First-principles data

Task: estimate the DFT-r2SCAN result for In2RhS4 (Imma).
Answer: vibrational free energy at 50 K 37 meV/atom, vibrational free energy at 100 K 33 meV/atom, vibrational free energy at 200 K 16 meV/atom, vibrational free energy at 298 K -11 meV/atom, vibrational free energy at 600 K -136 meV/atom and vibrational free energy at 1000 K -361 meV/atom

Task: estimate the r2SCAN+rVV10 result for AsSeS (P21).
Answer: vibrational free energy at 50 K 30 meV/atom, vibrational free energy at 100 K 24 meV/atom, vibrational free energy at 200 K 0.0 meV/atom, vibrational free energy at 298 K -35 meV/atom, vibrational free energy at 600 K -184 meV/atom and vibrational free energy at 1000 K -440 meV/atom

Q: What does DFT-r2SCAN give for Ba2PtTiO6 (Fm-3m)?
A: The vibrational free energy at 50 K is 58 meV/atom, the vibrational free energy at 100 K is 56 meV/atom, the vibrational free energy at 200 K is 46 meV/atom, the vibrational free energy at 298 K is 27 meV/atom, the vibrational free energy at 600 K is -68 meV/atom and the vibrational free energy at 1000 K is -251 meV/atom.

Task: estimate the r2SCAN+U+rVV10 result for KFeH4P4O14 (P-1).
Answer: vibrational free energy at 50 K 127 meV/atom, vibrational free energy at 100 K 126 meV/atom, vibrational free energy at 200 K 119 meV/atom, vibrational free energy at 298 K 107 meV/atom, vibrational free energy at 600 K 42 meV/atom and vibrational free energy at 1000 K -90 meV/atom

Task: estimate the DFT-r2SCAN result for BaGa(BO3)F2 (P63/m).
Answer: vibrational free energy at 50 K 78 meV/atom, vibrational free energy at 100 K 76 meV/atom, vibrational free energy at 200 K 65 meV/atom, vibrational free energy at 298 K 47 meV/atom, vibrational free energy at 600 K -43 meV/atom and vibrational free energy at 1000 K -214 meV/atom

Q: What does r2SCAN+rVV10 give for CsBiZnTe3 (Cmcm)?
A: The vibrational free energy at 50 K is 14 meV/atom, the vibrational free energy at 100 K is 5 meV/atom, the vibrational free energy at 200 K is -29 meV/atom, the vibrational free energy at 298 K is -75 meV/atom, the vibrational free energy at 600 K is -261 meV/atom and the vibrational free energy at 1000 K is -568 meV/atom.

Q: What does DFT-r2SCAN give for Zr4Ni2N (Fd-3m)?
A: The vibrational free energy at 50 K is 38 meV/atom, the vibrational free energy at 100 K is 35 meV/atom, the vibrational free energy at 200 K is 18 meV/atom, the vibrational free energy at 298 K is -9 meV/atom, the vibrational free energy at 600 K is -134 meV/atom and the vibrational free energy at 1000 K is -358 meV/atom.

Task: estimate the DFT-r2SCAN result for D022 vanadium trialuminide (I4/mmm).
Answer: vibrational free energy at 50 K 53 meV/atom, vibrational free energy at 100 K 52 meV/atom, vibrational free energy at 200 K 44 meV/atom, vibrational free energy at 298 K 28 meV/atom, vibrational free energy at 600 K -62 meV/atom and vibrational free energy at 1000 K -239 meV/atom

Q: What does DFT-r2SCAN give for Sr2Si5N8 (Pmn21)?
A: The vibrational free energy at 50 K is 98 meV/atom, the vibrational free energy at 100 K is 97 meV/atom, the vibrational free energy at 200 K is 90 meV/atom, the vibrational free energy at 298 K is 79 meV/atom, the vibrational free energy at 600 K is 13 meV/atom and the vibrational free energy at 1000 K is -124 meV/atom.

Task: estimate the r2SCAN+rVV10 result for IrSe2F (R3m).
Answer: vibrational free energy at 50 K 37 meV/atom, vibrational free energy at 100 K 33 meV/atom, vibrational free energy at 200 K 16 meV/atom, vibrational free energy at 298 K -12 meV/atom, vibrational free energy at 600 K -139 meV/atom and vibrational free energy at 1000 K -367 meV/atom

Q: What does r2SCAN+rVV10 give for BaGdCl5 (C2/c)?
A: The vibrational free energy at 50 K is 26 meV/atom, the vibrational free energy at 100 K is 22 meV/atom, the vibrational free energy at 200 K is -1 meV/atom, the vibrational free energy at 298 K is -34 meV/atom, the vibrational free energy at 600 K is -180 meV/atom and the vibrational free energy at 1000 K is -433 meV/atom.

Task: estimate the DFT-r2SCAN result for Sc6NiTe2 (P-62m).
Answer: vibrational free energy at 50 K 28 meV/atom, vibrational free energy at 100 K 24 meV/atom, vibrational free energy at 200 K 4 meV/atom, vibrational free energy at 298 K -27 meV/atom, vibrational free energy at 600 K -166 meV/atom and vibrational free energy at 1000 K -410 meV/atom